{"formula": "LiV3Cl8", "sg": "R-3m, no. 166", "xc": "r2SCAN+U+rVV10", "V 3d PDOS at EF (states/eV/V atom)": 0.89, "Cl 3p PDOS at EF (states/eV/Cl atom)": 0.064}
{"formula": "YbOsO3", "sg": "Cmcm", "xc": "r2SCAN", "Yb 5d PDOS at EF (states/eV/Yb atom)": 0.024, "Yb 4f PDOS at EF (states/eV/Yb atom)": 3.77, "Os 5d PDOS at EF (states/eV/Os atom)": 0.88, "O 2p PDOS at EF (states/eV/O atom)": 0.10}
{"formula": "BaPd4In2Sn", "sg": "R-3m, no. 166", "xc": "r2SCAN", "Ba 5d PDOS at EF (states/eV/Ba atom)": 0.67, "Pd 4d PDOS at EF (states/eV/Pd atom)": 0.25, "In 5s PDOS at EF (states/eV/In atom)": 0.098, "In 5p PDOS at EF (states/eV/In atom)": 0.53, "Sn 5s PDOS at EF (states/eV/Sn atom)": 0.12, "Sn 5p PDOS at EF (states/eV/Sn atom)": 0.43}
{"formula": "BaSr4Fe5O15", "sg": "Cmmm, no. 65", "xc": "r2SCAN+U", "Ba 5d PDOS at EF (states/eV/Ba atom)": 0.002, "Sr 4d PDOS at EF (states/eV/Sr atom)": 0.002, "Fe 3d PDOS at EF (states/eV/Fe atom)": 0.11, "O 2p PDOS at EF (states/eV/O atom)": 0.16}
{"formula": "SrNi2Sn2", "sg": "Fddd, no. 70", "xc": "r2SCAN", "Sr 4d PDOS at EF (states/eV/Sr atom)": 0.45, "Ni 3d PDOS at EF (states/eV/Ni atom)": 0.65, "Sn 5s PDOS at EF (states/eV/Sn atom)": 0.051, "Sn 5p PDOS at EF (states/eV/Sn atom)": 0.48}
{"formula": "LaY2Ni6", "sg": "P6/mmm, no. 191", "xc": "r2SCAN", "La 5d PDOS at EF (states/eV/La atom)": 0.39, "La 4f PDOS at EF (states/eV/La atom)": 0.030, "Y 4d PDOS at EF (states/eV/Y atom)": 0.39, "Ni 3d PDOS at EF (states/eV/Ni atom)": 0.26}
{"formula": "ScPd6Ga2", "sg": "C2/m", "xc": "r2SCAN", "Sc 3d PDOS at EF (states/eV/Sc atom)": 0.46, "Pd 4d PDOS at EF (states/eV/Pd atom)": 0.24, "Ga 4s PDOS at EF (states/eV/Ga atom)": 0.085, "Ga 4p PDOS at EF (states/eV/Ga atom)": 0.42}
{"formula": "AgAu7In2Sb2", "sg": "C2/m, no. 12", "xc": "r2SCAN", "Ag 4d PDOS at EF (states/eV/Ag atom)": 0.043, "Au 5d PDOS at EF (states/eV/Au atom)": 0.094, "In 5s PDOS at EF (states/eV/In atom)": 0.099, "In 5p PDOS at EF (states/eV/In atom)": 0.45, "Sb 5s PDOS at EF (states/eV/Sb atom)": 0.036, "Sb 5p PDOS at EF (states/eV/Sb atom)": 0.53}
{"formula": "Y2Ni4GeSb3", "sg": "P-4m2, no. 115", "xc": "r2SCAN", "Y 4d PDOS at EF (states/eV/Y atom)": 0.44, "Ni 3d PDOS at EF (states/eV/Ni atom)": 0.51, "Ge 4s PDOS at EF (states/eV/Ge atom)": 0.13, "Ge 4p PDOS at EF (states/eV/Ge atom)": 0.24, "Sb 5s PDOS at EF (states/eV/Sb atom)": 0.044, "Sb 5p PDOS at EF (states/eV/Sb atom)": 0.27}
{"formula": "BaPd2Zn2", "sg": "I4/mmm, no. 139", "xc": "r2SCAN", "Ba 5d PDOS at EF (states/eV/Ba atom)": 0.50, "Pd 4d PDOS at EF (states/eV/Pd atom)": 0.20, "Zn 3d PDOS at EF (states/eV/Zn atom)": 0.005}
{"formula": "Sc2PdGa", "sg": "P4/mmm, no. 123", "xc": "r2SCAN", "Sc 3d PDOS at EF (states/eV/Sc atom)": 0.56, "Pd 4d PDOS at EF (states/eV/Pd atom)": 0.18, "Ga 4s PDOS at EF (states/eV/Ga atom)": 0.034, "Ga 4p PDOS at EF (states/eV/Ga atom)": 0.28}
{"formula": "Y6Al2Sn", "sg": "Immm, no. 71", "xc": "r2SCAN", "Y 4d PDOS at EF (states/eV/Y atom)": 0.82, "Al 3p PDOS at EF (states/eV/Al atom)": 0.25, "Sn 5s PDOS at EF (states/eV/Sn atom)": 0.014, "Sn 5p PDOS at EF (states/eV/Sn atom)": 0.11}